[r²SCAN+rVV10] C₁₄H₁₆CoN₆O₄S₂ (P1̄): stiffness coefficient c45 = 0.8 GPa, stiffness coefficient c46 = 3.2 GPa, stiffness coefficient c56 = -0.8 GPa
[r2SCAN] PaSn4 (I4/m), (110) surface: workfunction = 4.41 eV